In$_{3}$SeBr$_{3}$ [P2$_{1}$] / HSE06 / calculated minimum direct band gap 1.95 eV
perovskite-type LaRh$_{3}$B (100) surface / r2SCAN+rVV10 / surface energy σ 2.2 J/m^2
Ti$_{2}$InN MAX phase / r2SCAN+rVV10, from the optical spectrum / ħω_p (Drude) 3.41 eV
Na$_{5}$Fe$_{3}$O$_{8}$ [C2/m], double counting: following, kelvin: 600 / PBEsol+DMFT at 600 K, paramagnetic / paramagnetic bandgap E$_{g}$ calculated with DMFT 0.9 eV / maximum persistent local moment μ$_{loc}$ (one Cartesian component, paramagnetic DMFT) 4.7 μ_B / largest instantaneous local magnetic moment along one axis from DMFT 4.69 μ_B
TiGaPo [P4/nmm] / r2SCAN+rVV10 / theoretical density 8.62 g cm⁻³ / decomposition energy (negative if stable) 161 meV atom⁻¹ / cohesive energy 3.83 eV per atom / DOS at E$_{F}$ 0.51 per eV per atom
GdRhBi [P$\bar{6}$2m] / r²SCAN / maximum atomic magnetic moment μ$_{max}$ 7.08 μ_B / saturation magnetic polarisation J$_{s}$ 1.24 T / Fermi-level spin polarization magnitude 8 % / ferromagnetic stabilization energy relative to the lowest competing magnetic order 1 meV per magnetic atom
CoNi$_{3}$Be$_{4}$ [Im$\bar{3}$m] / r²SCAN / magnetization M 0.0 Bohr magnetons per atom
LaMn$_{2}$Ni$_{3}$ [Amm2] / r²SCAN / theoretical density 7.53 g cm⁻³ / cohesive energy 4.25 eV per atom / DOS at E$_{F}$ 0.729 per eV per atom